Calculated properties

r²SCAN+rVV10 gives NpP2O6F2 [C2/m] an electron affinity of the monolayer of 5.16 eV, a net magnetic moment of the monolayer of 3 μB per formula unit, a monolayer thickness between outermost atomic centers of 6.38 Å, a repeat distance per layer in the bulk of 5.33 Å and a shortest interlayer contact of 2.98 Å.